crystal; symmetry; case; method; remark; formation energy per atom [eV per atom]
Y₄N₂STeSe; No. 2; P-1 order with 60% unlike pairs; vdW-DF3-opt2; doubtful: it includes the strain energy of another functional's geometry; -1.92
carbon dioxide (CO₂); No. 136; -; SevenNet-l3i5 (machine-learned potential); doubtful: it includes the strain energy of another functional's geometry; -1.29
SrTlFCl₂; No. 11; -; DFT (LDA); doubtful: it includes the strain energy of another functional's geometry; -2.32
Y2OSe2; Ibam; -; DFT-r2SCAN; -; -2.75